Calculated properties

Formula & Space group & System & Theory & Mean isomer shift δ with respect to a source in SmPd$_{3}$ [mm/s] \\
\hline
Gd$_{2}$ZnGa$_{3}$ & Cm & 155Gd Mössbauer spectroscopy & DFT-r2SCAN & 0.51 \\